First-principles data

ReSr2LiN4 (P21/m, monoclinic) by DFT-r2SCAN -> entropy of lattice vibrations at 50 K 15.2 J/(mol K), entropy of lattice vibrations at 100 K 52.0 J/(mol K), entropy of lattice vibrations at 200 K 121.6 J/(mol K), entropy of lattice vibrations at 298 K 177.6 J/(mol K), entropy of lattice vibrations at 600 K 296.8 J/(mol K), entropy of lattice vibrations at 1000 K 393.6 J/(mol K)
Zn3TeSe2 (Cc, monoclinic) by r2SCAN+rVV10 -> entropy of lattice vibrations at 50 K 31.8 J/(mol K), entropy of lattice vibrations at 100 K 85.8 J/(mol K), entropy of lattice vibrations at 200 K 169.2 J/(mol K), entropy of lattice vibrations at 298 K 225.0 J/(mol K), entropy of lattice vibrations at 600 K 327.0 J/(mol K), entropy of lattice vibrations at 1000 K 402.6 J/(mol K)
MnNa2Te2 (Ibam, orthorhombic) by r2SCAN+rVV10 -> entropy of lattice vibrations at 50 K 36.0 J/(mol K), entropy of lattice vibrations at 100 K 89.5 J/(mol K), entropy of lattice vibrations at 200 K 164.0 J/(mol K), entropy of lattice vibrations at 298 K 211.5 J/(mol K), entropy of lattice vibrations at 600 K 297.0 J/(mol K), entropy of lattice vibrations at 1000 K 360.5 J/(mol K)
Mg2CaBaSi2 (P-3m1, trigonal) by DFT-r2SCAN -> entropy of lattice vibrations at 50 K 22.2 J/(mol K), entropy of lattice vibrations at 100 K 67.2 J/(mol K), entropy of lattice vibrations at 200 K 144.0 J/(mol K), entropy of lattice vibrations at 298 K 197.4 J/(mol K), entropy of lattice vibrations at 600 K 298.2 J/(mol K), entropy of lattice vibrations at 1000 K 373.8 J/(mol K)
Zr5Sn3P (P63/mcm) by DFT-r2SCAN -> entropy of lattice vibrations at 50 K 26.1 J/(mol K), entropy of lattice vibrations at 100 K 98.1 J/(mol K), entropy of lattice vibrations at 200 K 218.7 J/(mol K), entropy of lattice vibrations at 298 K 299.7 J/(mol K), entropy of lattice vibrations at 600 K 451.8 J/(mol K), entropy of lattice vibrations at 1000 K 565.2 J/(mol K)
Ga2Al2GeO8 (C2/m) by DFT-r2SCAN -> entropy of lattice vibrations at 50 K 5 J/(mol K), entropy of lattice vibrations at 100 K 30 J/(mol K), entropy of lattice vibrations at 200 K 105 J/(mol K), entropy of lattice vibrations at 298 K 182 J/(mol K), entropy of lattice vibrations at 600 K 364 J/(mol K), entropy of lattice vibrations at 1000 K 517 J/(mol K)
WHo6O12 (R-3, rhombohedral) by DFT-r2SCAN -> entropy of lattice vibrations at 50 K 34 J/(mol K), entropy of lattice vibrations at 100 K 116 J/(mol K), entropy of lattice vibrations at 200 K 277 J/(mol K), entropy of lattice vibrations at 298 K 414 J/(mol K), entropy of lattice vibrations at 600 K 703 J/(mol K), entropy of lattice vibrations at 1000 K 937 J/(mol K)
SrCoO3 (strontium cobaltite) (Pna21, orthorhombic) by r2SCAN+U -> entropy of lattice vibrations at 50 K 8.0 J/(mol K), entropy of lattice vibrations at 100 K 27.0 J/(mol K), entropy of lattice vibrations at 200 K 66.5 J/(mol K), entropy of lattice vibrations at 298 K 101.0 J/(mol K), entropy of lattice vibrations at 600 K 176.0 J/(mol K), entropy of lattice vibrations at 1000 K 236.5 J/(mol K)
BiWO4F (C2/m) by DFT-r2SCAN -> entropy of lattice vibrations at 50 K 32.2 J/(mol K), entropy of lattice vibrations at 100 K 76.3 J/(mol K), entropy of lattice vibrations at 200 K 147.0 J/(mol K), entropy of lattice vibrations at 298 K 198.8 J/(mol K), entropy of lattice vibrations at 600 K 304.5 J/(mol K), entropy of lattice vibrations at 1000 K 389.2 J/(mol K)
Cs2NaInF6 (Fm-3m) by DFT-r2SCAN -> entropy of lattice vibrations at 50 K 40 J/(mol K), entropy of lattice vibrations at 100 K 116 J/(mol K), entropy of lattice vibrations at 200 K 240 J/(mol K), entropy of lattice vibrations at 298 K 326 J/(mol K), entropy of lattice vibrations at 600 K 492 J/(mol K), entropy of lattice vibrations at 1000 K 617 J/(mol K)
SnCaO2S (P4mm, tetragonal) by DFT-r2SCAN -> entropy of lattice vibrations at 50 K 6.5 J/(mol K), entropy of lattice vibrations at 100 K 27.5 J/(mol K), entropy of lattice vibrations at 200 K 74.0 J/(mol K), entropy of lattice vibrations at 298 K 112.0 J/(mol K), entropy of lattice vibrations at 600 K 190.5 J/(mol K), entropy of lattice vibrations at 1000 K 252.0 J/(mol K)
V3Mn2O8 (C2/m, monoclinic) by r2SCAN+U -> entropy of lattice vibrations at 50 K 10 J/(mol K), entropy of lattice vibrations at 100 K 49 J/(mol K), entropy of lattice vibrations at 200 K 146 J/(mol K), entropy of lattice vibrations at 298 K 234 J/(mol K), entropy of lattice vibrations at 600 K 428 J/(mol K), entropy of lattice vibrations at 1000 K 585 J/(mol K)
Co3YO6 (C2/m, monoclinic) by r2SCAN+U -> entropy of lattice vibrations at 50 K 5 J/(mol K), entropy of lattice vibrations at 100 K 24 J/(mol K), entropy of lattice vibrations at 200 K 79 J/(mol K), entropy of lattice vibrations at 298 K 138 J/(mol K), entropy of lattice vibrations at 600 K 280 J/(mol K), entropy of lattice vibrations at 1000 K 399 J/(mol K)
Fe2Na3S4 (Pnma, orthorhombic) by DFT-r2SCAN -> entropy of lattice vibrations at 50 K 27.9 J/(mol K), entropy of lattice vibrations at 100 K 92.7 J/(mol K), entropy of lattice vibrations at 200 K 205.2 J/(mol K), entropy of lattice vibrations at 298 K 284.4 J/(mol K), entropy of lattice vibrations at 600 K 434.7 J/(mol K), entropy of lattice vibrations at 1000 K 547.2 J/(mol K)
ZnK2Te2 (Ibam, orthorhombic) by r2SCAN+rVV10 -> entropy of lattice vibrations at 50 K 41.0 J/(mol K), entropy of lattice vibrations at 100 K 100.5 J/(mol K), entropy of lattice vibrations at 200 K 178.0 J/(mol K), entropy of lattice vibrations at 298 K 226.0 J/(mol K), entropy of lattice vibrations at 600 K 312.0 J/(mol K), entropy of lattice vibrations at 1000 K 375.5 J/(mol K)
CrB-type GaSc by DFT-r2SCAN -> entropy of lattice vibrations at 50 K 4.8 J/(mol K), entropy of lattice vibrations at 100 K 19.8 J/(mol K), entropy of lattice vibrations at 200 K 46.6 J/(mol K), entropy of lattice vibrations at 298 K 64.8 J/(mol K), entropy of lattice vibrations at 600 K 98.6 J/(mol K), entropy of lattice vibrations at 1000 K 123.8 J/(mol K)
orthorhombic lithium magnesium nitride (LiMgN) by DFT-r2SCAN -> entropy of lattice vibrations at 50 K 0.6 J/(mol K), entropy of lattice vibrations at 100 K 5.4 J/(mol K), entropy of lattice vibrations at 200 K 23.4 J/(mol K), entropy of lattice vibrations at 298 K 42.0 J/(mol K), entropy of lattice vibrations at 600 K 85.8 J/(mol K), entropy of lattice vibrations at 1000 K 122.1 J/(mol K)
TlYSe2 (R-3m) by r2SCAN+rVV10 -> entropy of lattice vibrations at 50 K 35.2 J/(mol K), entropy of lattice vibrations at 100 K 80.8 J/(mol K), entropy of lattice vibrations at 200 K 141.6 J/(mol K), entropy of lattice vibrations at 298 K 179.6 J/(mol K), entropy of lattice vibrations at 600 K 248.4 J/(mol K), entropy of lattice vibrations at 1000 K 298.8 J/(mol K)
MnCa2N3 (P-1, triclinic) by DFT-r2SCAN -> entropy of lattice vibrations at 50 K 5.4 J/(mol K), entropy of lattice vibrations at 100 K 26.4 J/(mol K), entropy of lattice vibrations at 200 K 76.2 J/(mol K), entropy of lattice vibrations at 298 K 118.2 J/(mol K), entropy of lattice vibrations at 600 K 207.6 J/(mol K), entropy of lattice vibrations at 1000 K 280.8 J/(mol K)
Heusler InTiNi2 by DFT-r2SCAN -> entropy of lattice vibrations at 50 K 15.2 J/(mol K), entropy of lattice vibrations at 100 K 47.2 J/(mol K), entropy of lattice vibrations at 200 K 101.6 J/(mol K), entropy of lattice vibrations at 298 K 138.0 J/(mol K), entropy of lattice vibrations at 600 K 205.6 J/(mol K), entropy of lattice vibrations at 1000 K 256.4 J/(mol K)
RhGaMgO4 (P4122, tetragonal) by DFT-r2SCAN -> entropy of lattice vibrations at 50 K 3.5 J/(mol K), entropy of lattice vibrations at 100 K 18.9 J/(mol K), entropy of lattice vibrations at 200 K 63.0 J/(mol K), entropy of lattice vibrations at 298 K 107.8 J/(mol K), entropy of lattice vibrations at 600 K 210.0 J/(mol K), entropy of lattice vibrations at 1000 K 294.7 J/(mol K)
RhAlF6 (R-3, rhombohedral) by DFT-r2SCAN -> entropy of lattice vibrations at 50 K 6.4 J/(mol K), entropy of lattice vibrations at 100 K 29.6 J/(mol K), entropy of lattice vibrations at 200 K 89.6 J/(mol K), entropy of lattice vibrations at 298 K 144.8 J/(mol K), entropy of lattice vibrations at 600 K 264.8 J/(mol K), entropy of lattice vibrations at 1000 K 361.6 J/(mol K)
TcC3O3Cl (I-43m) by r2SCAN+rVV10 -> entropy of lattice vibrations at 50 K 23.2 J/(mol K), entropy of lattice vibrations at 100 K 63.2 J/(mol K), entropy of lattice vibrations at 200 K 128.0 J/(mol K), entropy of lattice vibrations at 298 K 179.2 J/(mol K), entropy of lattice vibrations at 600 K 287.2 J/(mol K), entropy of lattice vibrations at 1000 K 376.8 J/(mol K)
β-niobium subcarbide (Nb2C) by DFT-r2SCAN -> entropy of lattice vibrations at 50 K 2.7 J/(mol K), entropy of lattice vibrations at 100 K 15.0 J/(mol K), entropy of lattice vibrations at 200 K 41.7 J/(mol K), entropy of lattice vibrations at 298 K 63.0 J/(mol K), entropy of lattice vibrations at 600 K 108.9 J/(mol K), entropy of lattice vibrations at 1000 K 145.2 J/(mol K) [measured: Nb2C (β): standard entropy = 64.2 J/(mol K) (298.15 K)]
Tl2Nb6VCl18 (R-3) by r2SCAN+U -> entropy of lattice vibrations at 50 K 122 J/(mol K), entropy of lattice vibrations at 100 K 313 J/(mol K), entropy of lattice vibrations at 200 K 648 J/(mol K), entropy of lattice vibrations at 298 K 886 J/(mol K), entropy of lattice vibrations at 600 K 1336 J/(mol K), entropy of lattice vibrations at 1000 K 1677 J/(mol K)
YCoGe (Pnma) by DFT-r2SCAN -> entropy of lattice vibrations at 50 K 7.2 J/(mol K), entropy of lattice vibrations at 100 K 30.6 J/(mol K), entropy of lattice vibrations at 200 K 71.4 J/(mol K), entropy of lattice vibrations at 298 K 99.0 J/(mol K), entropy of lattice vibrations at 600 K 149.7 J/(mol K), entropy of lattice vibrations at 1000 K 187.8 J/(mol K)
vacancy-ordered double perovskite Cs2SnCl6 (Fm-3m) by r2SCAN+rVV10 -> entropy of lattice vibrations at 50 K 67.5 J/(mol K), entropy of lattice vibrations at 100 K 156.6 J/(mol K), entropy of lattice vibrations at 200 K 283.5 J/(mol K), entropy of lattice vibrations at 298 K 366.3 J/(mol K), entropy of lattice vibrations at 600 K 518.4 J/(mol K), entropy of lattice vibrations at 1000 K 632.7 J/(mol K)
AgMo3O14P2 (P21/m, monoclinic) by r2SCAN+U -> entropy of lattice vibrations at 50 K 40 J/(mol K), entropy of lattice vibrations at 100 K 116 J/(mol K), entropy of lattice vibrations at 200 K 264 J/(mol K), entropy of lattice vibrations at 298 K 388 J/(mol K), entropy of lattice vibrations at 600 K 664 J/(mol K), entropy of lattice vibrations at 1000 K 898 J/(mol K)
ErNaCs2F6 double perovskite by DFT-r2SCAN -> entropy of lattice vibrations at 50 K 47 J/(mol K), entropy of lattice vibrations at 100 K 129 J/(mol K), entropy of lattice vibrations at 200 K 255 J/(mol K), entropy of lattice vibrations at 298 K 343 J/(mol K), entropy of lattice vibrations at 600 K 509 J/(mol K), entropy of lattice vibrations at 1000 K 635 J/(mol K)
Ti2Ni2GaBi (I-42d) by DFT-r2SCAN -> entropy of lattice vibrations at 50 K 12.6 J/(mol K), entropy of lattice vibrations at 100 K 50.4 J/(mol K), entropy of lattice vibrations at 200 K 124.8 J/(mol K), entropy of lattice vibrations at 298 K 178.2 J/(mol K), entropy of lattice vibrations at 600 K 278.4 J/(mol K), entropy of lattice vibrations at 1000 K 354.0 J/(mol K)
Sn2BaS5 (Pccn, orthorhombic) by r2SCAN+rVV10 -> entropy of lattice vibrations at 50 K 34.4 J/(mol K), entropy of lattice vibrations at 100 K 94.4 J/(mol K), entropy of lattice vibrations at 200 K 192.8 J/(mol K), entropy of lattice vibrations at 298 K 263.2 J/(mol K), entropy of lattice vibrations at 600 K 396.8 J/(mol K), entropy of lattice vibrations at 1000 K 496.8 J/(mol K)
Na3SbSe3 (P213, cubic) by r2SCAN+rVV10 -> entropy of lattice vibrations at 50 K 45.5 J/(mol K), entropy of lattice vibrations at 100 K 119.7 J/(mol K), entropy of lattice vibrations at 200 K 223.3 J/(mol K), entropy of lattice vibrations at 298 K 289.1 J/(mol K), entropy of lattice vibrations at 600 K 409.5 J/(mol K), entropy of lattice vibrations at 1000 K 497.7 J/(mol K)